With r2SCAN, we obtain for CeSi3N5 (P212121) a magnetic moment per formula unit of 1.00 μB.
Calculations on MgCdTe2 (P-4m2) with HSEsol yield a magnetic moment per formula unit of 0.00 μB.
Calculations on Sr2BN2F (P4/nmm) with r2SCAN yield a magnetic moment of 0.00 μB/formula unit.
Calculations on Sr(HSeO3)2 (P-1) with r²SCAN+rVV10 yield a net moment per formula unit of 0.00 μB.
Calculations on Sc12FeAl3 (Cmmm) with r2SCAN yield a net magnetic moment of 1.97 μB/formula unit.
Calculations on Fe4Ni5Rh2 (P-1) with r2SCAN yield a net magnetic moment of 17.06 μB per formula unit.
Calculations on Mn2PtNi5 (P4/mmm) with revPBE (remark: another spin order may be lower) yield a net magnetic moment of 9.52 μB per formula unit.
With r2SCAN, we obtain for EuSi (Cmcm) a magnetic moment per formula unit of 7.2 μB.
With r2SCAN, we obtain for HfZr5N5 (C2/m) a magnetic moment of 0.00 μB per formula unit.
Calculations on Na2Cu3Ge4O12 (P-1) with r2SCAN yield a magnetic moment of 1.00 μB/formula unit.
Calculations on Rb2Sc6Se9 (P-31m) with r2SCAN yield a net moment per formula unit of 0.00 μB.
With AM05, we obtain for ZrTaCr2C4 (R-3m) (remark: another spin order may be lower) a net magnetic moment of 2.54 μB per formula unit.